Calculated properties

crystal & symmetry & case & functional & mean binding energy of H in the voids [eV per atom] & swelling on filling with H [%] & H atoms taken up per formula unit & energy above rivals once filled with H [meV per atom] & size of the change of volume for each H atom added [Å³] \\
\hline
hexagonal CaInZn & P-62m, hexagonal & element: H & r²SCAN & 0.54 & -0.1 & 0.67 & 65 & 0.2 \\